According to r2SCAN + SOC, electrons in Ag2BeSnS4 (silver beryllium tin sulfide) (space group I-42m) (remark: The undoped crystal's own electrons and holes change the coefficient by 10 μV/K or more up to 10¹⁸ per cm³ at 900 K, and the second set's often at heavier doping and lower temperature too. Those values hang on the gap, and on giving electrons and holes the same relaxation time. r2SCAN usually makes a gap too narrow. HSE06 gives these bands a gap of 1.45 eV) has a largest ratio of power factor to scattering time at 300 K with a thermopower of at least 100 μV/K in magnitude of 1.9 ×10¹⁰ W/(m K² s), a largest ratio of power factor to scattering time at 600 K with a thermopower of at least 100 μV/K in magnitude of 6.4 ×10¹⁰ W/(m K² s) and a largest ratio of power factor to scattering time at 900 K with a thermopower of at least 100 μV/K in magnitude of 28 ×10¹⁰ W/(m K² s). According to r2SCAN + SOC, holes in NbSeCl3 (space group P2/c) (remark: The undoped crystal's own electrons and holes change the coefficient by 10 μV/K or more up to 10¹⁹ per cm³ at 900 K, and the second set's often at heavier doping and lower temperature too. Those values hang on the gap, and on giving electrons and holes the same relaxation time. r2SCAN usually makes a gap too narrow. HSE06 gives these bands a gap of 1.81 eV) has a maximum S²σ/τ at 300 K of 4.7 ×10¹⁰ W/(m K² s), a maximum S²σ/τ at 600 K of 7.5 ×10¹⁰ W/(m K² s) and a maximum S²σ/τ at 900 K of 7.3 ×10¹⁰ W/(m K² s). At the r2SCAN + SOC level, electrons in SrNb2V2O11 (strontium niobium vanadium oxide) (space group Cm) shows a largest ratio of power factor to scattering time at 300 K with a thermopower of at least 100 μV/K in magnitude of 7.5 ×10¹⁰ W/(m K² s). According to r2SCAN + SOC, electrons in Ca2Ag3TaO6 (calcium silver tantalum oxide) (space group C2/m) has a largest ratio of power factor to scattering time at 900 K with a thermopower of at least 100 μV/K in magnitude of 22 ×10¹⁰ W/(m K² s).